Calculated properties

Within r²SCAN shifted to the HSE06 gap, Rb2KAsO4 (space group I-42m) is found to have an onset of direct absorption at 1 per μm of 5.63 eV, a calculated onset above band gap of 0.85 eV, an onset of direct absorption at 10 per μm of 6.18 eV, a direct absorption at 589 nm of 0.00 per μm and an efficiency of an ideal solar cell 0.5 μm thick by direct absorption of 0.0 %.
Sr2ErRuO6 (space group P21/c) was studied in DFT-r2SCAN, where its highest phonon frequency equals 771 cm-1, its mean phonon frequency equals 305 cm-1, its Debye temperature of the mean phonon frequency equals 585 K, its widest phonon gap equals 107 cm-1, its zero point energy equals 56.8 meV/atom and its isochoric specific heat at 298 K equals 0.376 J/(g K).
Sn6SiGe5 (space group Cm) was studied in r²SCAN+D3(BJ), where its volume equals 28.0 Å³/atom.
Ra2CeNbO6 (space group C2/m) was studied in r²SCAN+U, where its mean electron mass equals 0.79 m_e.